First-principles data

Crystal; Method; Remark; Electronic permittivity of the film along the normal
SiO2 (001) (P4_12_12)/HfN (100); r²SCAN+rVV10; this method missed its lab check; 2.25
tetragonal HfO2 (001) (distorted by relaxation)/ZrN (100); r²SCAN+rVV10; this method missed its lab check; 4.62
R-3c LaAlO3(01-12), distorted by relaxation, on monolayer WS2; r²SCAN+rVV10; this method missed its lab check; 4.41